Task: estimate the GLLB-SC result for CdGeN2 [I-42d] (+1.6% biaxial strain in the (001) plane).
Answer: calculated VBM–CBM gap 1.60 eV

Task: estimate the r²SCAN result for ScZrFe2 [P4/mmm].
Answer: net spin moment 0.67 μB per atom

Q: What does r²SCAN give for CuCoSnSe4 [Imma]?
A: The E_f is -0.36 eV per atom.

Q: What does r²SCAN give for RbKRh2O4 [P-6m2]?
A: The energy above the convex hull is 4 meV atom⁻¹, the atomisation energy per atom is 4.21 eV per atom and the density ρ is 6.29 g/cm3.

Q: What does r²SCAN give for La3Ga2Ge2 [C2/m, #12]?
A: The cell volume per atom is 25.9 A^3/atom.

Task: estimate the r²SCAN result for CaSiTeO6 [P-31c, #163].
Answer: r2SCAN gap without SOC 4.32 eV

Task: estimate the r²SCAN result for C14 HoOs2.
Answer: bulk modulus K 231 GPa

Q: What does r²SCAN give for SrSnS3 [Pnma, #62] (300 K)?
A: The a-axis lattice thermal conductivity is 1.6 W/(m K), the b-axis lattice thermal conductivity is 3.5 W/(m K) and the lattice thermal conductivity along the c axis is 1.8 W/(m K).